When Sc2Zr5O13 [R3, No. 146] (at a temperature of 300 K) is calculated with r²SCAN, the frequency below which heat is carried (50%) is 40 cm-1 and the frequency below which heat is carried (90%) is 261 cm-1.

When Tb3Si2S8I [C2/c, No. 15] (at a temperature of 300 K) is calculated with r²SCAN, the frequency below which heat is carried (50%) is 32 cm-1 and the frequency below which heat is carried (90%) is 165 cm-1.

We ran r2SCAN+U on Ba2MnIrO6 [Fm-3m] (at 300 K) and found that its frequency below which heat is carried (50%) is 73 cm-1 and its frequency below which heat is carried (90%) is 195 cm-1.

When CdSeO4·H2O [P2_1/c, No. 14] (at a temperature of 300 K) is calculated with r²SCAN, the frequency below which heat is carried (50%) is 36 cm-1 and the frequency below which heat is carried (90%) is 88 cm-1.

We ran r2SCAN+U on MnGeTeO6 [P-31c, No. 163] (at a temperature of 300 K) and found that its frequency below which heat is carried (50%) is 81 cm-1 and its frequency below which heat is carried (90%) is 209 cm-1.

We ran r2SCAN+U on InCrF4 [C2/c] (at 300 K) and found that its frequency below which heat is carried (50%) is 245 cm-1 and its frequency below which heat is carried (90%) is 410 cm-1.

When MgAl2Se2S2 [R-3m] (at 300 K) is calculated with r2SCAN+rVV10, the frequency below which heat is carried (50%) is 73 cm-1 and the frequency below which heat is carried (90%) is 127 cm-1.

We ran r²SCAN on SrAuF6 [P-1, No. 2] (at a temperature of 300 K) and found that its frequency below which heat is carried (50%) is 58 cm-1 and its frequency below which heat is carried (90%) is 359 cm-1.

We ran r²SCAN on Cu2CdSiSe2S2 [C2, No. 5] (at a temperature of 300 K) and found that its frequency below which heat is carried (50%) is 28 cm-1 and its frequency below which heat is carried (90%) is 56 cm-1.

We ran r²SCAN on tetragonal Ba2YCu3O6 (at a temperature of 300 K) and found that its frequency below which heat is carried (50%) is 71 cm-1 and its frequency below which heat is carried (90%) is 267 cm-1.

We ran r²SCAN on NiAl3 [Pnma, No. 62] (at a temperature of 300 K) and found that its frequency below which heat is carried (50%) is 79 cm-1 and its frequency below which heat is carried (90%) is 202 cm-1.